Calculated properties

compound, symmetry, functional, R(450 nm) [%], R(550 nm) [%], R(633 nm) [%], R(650 nm) [%]
InLaBa, P4/nmm, r²SCAN, 56, 52, 50, 50
Au, I4/mmm, r²SCAN, 51, 57, 78, 83
ZnRe2Hf3, P4/mmm, r²SCAN, 51, 44, 38, 38
Ga3Rh2Y, Cmcm, r²SCAN, 40, 49, 61, 60
BiY4S2, Cmcm, r2SCAN+rVV10, 32, 39, 47, 47
Sn2Au4MgSr, R-3m, r²SCAN, 62, 63, 67, 68
InPtNiZr, F-43m, r²SCAN, 40, 45, 46, 46
ScLaTe2, R-3m, r2SCAN+rVV10, 20, 13, 24, 27